Simulation summary

r2SCAN predicts that monoclinic Nb-Ga-Al compound Nb₂GaAl (P2₁/m) has an electrons per atom (filled shells, Nb 4d) of 4.3, a band centre from the Fermi level (filled shells, Nb 4d) of -2.09 eV, an electrons per atom (filled shells, Ga 4s) of 1.0, a band centre from the Fermi level (filled shells, Ga 4s) of -7.49 eV, an electrons per atom (filled shells, Ga 4p) of 2.3 and a band centre from the Fermi level (filled shells, Ga 4p) of -3.27 eV.